First-principles data

| compound | space group | functional | result |
|---|---|---|---|
| Rb2K3TlBr6 | C2/m | r2SCAN+rVV10 | 4p orbital population per Rb atom (occupied states) 6.0; rubidium 4p band centre (filled states only, valence band top at zero) -9.35 eV; 3p orbital population per K atom (occupied states) 6.0; potassium 3p band centre (filled states only, valence band top at zero) -12.06 eV; 6s orbital population per Tl atom (occupied states) 1.9; thallium 6s band centre (filled states only, valence band top at zero) -3.27 eV |
| ZrIn | P4/mmm | DFT-r2SCAN | rigidity modulus 55.0 GPa; Young's modulus 140 GPa; Poisson's ratio 0.27; density 7.80 g/cm³; modulus of hydrostatic compression 101 GPa; universal elastic anisotropy index 0.85 |
| Ca$_2$InSn | P2$_1$/m | DFT-r2SCAN | single-crystal elastic constant C11 75.9 GPa; single-crystal elastic constant C12 21.3 GPa; single-crystal elastic constant C13 24.2 GPa; single-crystal elastic constant C22 82.9 GPa; single-crystal elastic constant C23 21.6 GPa; single-crystal elastic constant C33 59.2 GPa |
| Na2ZnSi | Cmcm | DFT-r2SCAN | calculated E$_g$ 0.00 eV |